DFT results

1. Cd1 Ge1 N2 [Pna21, no. 33]: r2SCAN with HSE06 band edges p-type Fermi-level pinning energy relative to the valence band maximum 1.41 eV, depth of the n-type pinning level below EC -1.16 eV
2. BiIrSe [P213]: r2SCAN with HSE06 band edges p-type Fermi-level pinning energy relative to the valence band maximum -0.35 eV, depth of the n-type pinning level below EC -0.23 eV